crystal & symmetry & method & result \\
\hline
FrO$_8$S$_2$V & #147 & r2SCAN+U & nearest-neighbour bond length d(S–O) 1.45 Å; nearest-neighbour bond length d(V–O) 2.01 Å; nearest-neighbour bond length d(Fr–O) 3.17 Å \\
Ba$_2$ClCo$_2$F$_7$ & #11 & HSE & calculated band-gap energy 4.93 eV \\